Simulation summary

2D heterostructure PtTeS/WSeTe by r²SCAN+rVV10 with HSE06 band edges (remark: unreliable, as it has next to no gap; this method failed a lab check: barrier for holes) → hole barrier from the lower sheet into the upper 1.316 eV
2D heterostructure SnS/CdPSe<sub>3</sub> by r²SCAN+rVV10 with HSE06 band edges (remark: this method failed a lab check: barrier for holes) → hole barrier from the lower sheet into the upper -1.11 eV
2D heterostructure Bi<sub>2</sub>Te<sub>3</sub>/In2Se3-oct by r²SCAN+rVV10 with HSE06 band edges (remark: this method failed a lab check: barrier for holes) → hole barrier from the lower sheet into the upper -1.12 eV
2D heterostructure TiNBr/GaTe by r²SCAN+rVV10 with HSE06 band edges (remark: unreliable, as it has next to no gap; this method failed a lab check: barrier for holes) → hole barrier from the lower sheet into the upper 1.106 eV
ZrSeS on MoTeS by r²SCAN+rVV10 with HSE06 band edges (remark: this method failed a lab check: barrier for holes) → hole barrier from the lower sheet into the upper 0.00215 eV
2D heterostructure ZrNI/MgAl<sub>2</sub>Se<sub>4</sub> by r²SCAN+rVV10 with HSE06 band edges (remark: this method failed a lab check: barrier for holes) → hole barrier from the lower sheet into the upper -0.010 eV
2D heterostructure CdBr<sub>2</sub>/HfS<sub>2</sub> by r²SCAN+rVV10 with HSE06 band edges (remark: this method failed a lab check: barrier for holes) → hole barrier from the lower sheet into the upper 1.02 eV
2D heterostructure GaS/arsenene by r²SCAN+rVV10 with HSE06 band edges (remark: this method failed a lab check: barrier for holes) → hole barrier from the lower sheet into the upper 1.17 eV
SnS2 on In2Se3-tet by r²SCAN+rVV10 with HSE06 band edges (remark: this method failed a lab check: barrier for holes) → hole barrier from the lower sheet into the upper 1.859 eV
2D heterostructure SnS<sub>2</sub>/SnS by r²SCAN+rVV10 with HSE06 band edges (remark: unreliable, as it has next to no gap; this method failed a lab check: barrier for holes) → hole barrier from the lower sheet into the upper 2.03 eV
2D heterostructure CF/PtS<sub>2</sub> by r²SCAN+rVV10 with HSE06 band edges (remark: this method failed a lab check: barrier for holes) → hole barrier from the lower sheet into the upper 2.07 eV
Cu2WS4 on HfNI by r²SCAN+rVV10 with HSE06 band edges (remark: this method failed a lab check: barrier for holes) → hole barrier from the lower sheet into the upper 1.13 eV
2D heterostructure MoTeSe/PtSeTe by r²SCAN+rVV10 with HSE06 band edges (remark: this method failed a lab check: barrier for holes) → hole barrier from the lower sheet into the upper 0.849 eV
ZrNBr on BiClTe by r²SCAN+rVV10 with HSE06 band edges (remark: this method failed a lab check: barrier for holes) → hole barrier from the lower sheet into the upper 1.063 eV
2D heterostructure PtSTe/MoSe<sub>2</sub> by r²SCAN+rVV10 with HSE06 band edges (remark: this method failed a lab check: barrier for holes) → hole barrier from the lower sheet into the upper -0.598 eV